Formula, Space group, Functional, Remark, Result
ordered BaSr1.5Ca0.5SiO5, Pmc2_1, HSE06 hybrid DFT, -, unit cell volume (36 atoms) 524.5 Å³
Cu2FeCrO4, P-3m1, r2SCAN+U, -, unit cell volume (8 atoms) 89.52 Å³
Fe3Ir13, Amm2, DFT (PBEsol), -, unit cell volume (Z = 2) 433.1 Å³; volume per atom 13.54 Å³
W2HfMoSe8, P1, vdW-DF2, -, unit cell volume (Z = 1) 290.9 Å³
W2Ta3, Fmmm, EAM (force field), -, unit cell volume 340.8 Å³; number of formula units Z 4
Ti6MoSb2, P-62m, r2SCAN meta-GGA, -, unit cell volume (9 atoms) 163.4 Å³
Nb6BiSb, Pm-3, DFT-LDA, -, unit cell volume (8 atoms) 142.8 Å³; volume per atom 17.85 Å³
Ti3CoSi8, Pm-3m, r2SCAN meta-GGA, -, unit cell volume 197.1 Å³; number of formula units Z 1; volume per atom 16.43 Å³
rock-salt RbH, Fm-3m, DFT (PBE), -, unit cell volume 221.3 Å³; number of atoms in the cell 8
γ-BaAlF5, P2_1, r2SCAN+rVV10, -, unit cell volume 367.1 Å³; number of atoms in the cell 28
AlB2-type NbB2, P6/mmm, MACE-MPA-0 (machine-learned potential), -, unit cell volume 28.62 Å³; number of atoms in the cell 3; volume per atom 9.540 Å³
MnFe3, Cmmm, MEAM (force field), -, unit cell volume (8 atoms) 94.82 Å³; volume per atom 11.85 Å³
Ta3Co4Zn, Im-3m, r2SCAN meta-GGA, -, unit cell volume 220.5 Å³; number of formula units Z 2
chalcopyrite CdSiAs2, I-42d, revPBE, -, unit cell volume 404.2 Å³; number of atoms in the cell 16
Hf3Se4, P-1, r2SCAN meta-GGA, -, unit cell volume 152.7 Å³; number of formula units Z 1; volume per atom 21.82 Å³
Dy3Ni4Sn4, Immm, r2SCAN meta-GGA, -, unit cell volume (22 atoms) 429.0 Å³
Mg2Ge, P-62m, PET-MAD-S 1.6 (machine-learned potential), -, unit cell volume 177.4 Å³; number of formula units Z 3; volume per atom 19.71 Å³
WPt3Cu2, P4/mmm, r2SCAN+SOC, -, unit cell volume 84.31 Å³; number of atoms in the cell 6
Pt16BiSb, C2/m, r2SCAN meta-GGA, -, unit cell volume 577.2 Å³; number of atoms in the cell 36
Na2TaNbO6, R-3, MACE-MPA-0 (machine-learned potential), -, unit cell volume (hexagonal axes) 369.3 Å³; number of formula units Z 3
TiNbAl6, Cmme, r2SCAN-L, -, unit cell volume (32 atoms) 498.3 Å³
CsBiNb2O7, P4/mmm, r2SCAN meta-GGA, -, unit cell volume (11 atoms) 171.7 Å³
Pt5Al6, Immm, SCAN, -, unit cell volume (22 atoms) 322.8 Å³
MoTe4Br, P-1, r2SCAN+D3(BJ), -, unit cell volume 364.8 Å³; number of formula units Z 2
YCoGa, P-62m, SevenNet-0 (machine-learned potential), -, unit cell volume 160.9 Å³; number of formula units Z 3; volume per atom 17.88 Å³
WMoAl6, P-1, DFT (PBE), -, unit cell volume 122.1 Å³; number of formula units Z 1; volume per atom 15.26 Å³
ordered AgIn0.5Al0.5Se2, I-4, HSE06 hybrid DFT, -, unit cell volume 424.1 Å³; number of atoms in the cell 16
HfRu2Te6, Pm, r2SCAN+rVV10, -, unit cell volume 454.0 Å³; number of formula units Z 2
AuCu4Ag2In2, C2/m, HSE06 hybrid DFT, -, unit cell volume (Z = 2) 288.5 Å³
Ti3Ag4, I4/mmm, HSE06 hybrid DFT, -, unit cell volume 237.7 Å³; number of formula units Z 2
Rh2Zr3Cd, Fmmm, PET-MAD-S 1.6 (machine-learned potential), doubtful: it relaxed to a cell whose proportions differ from the given one's by over 8%, unit cell volume 512.6 Å³; number of atoms in the cell 24
Zr2W3Si4, Pnma, r2SCAN meta-GGA, -, unit cell volume (Z = 4) 560.5 Å³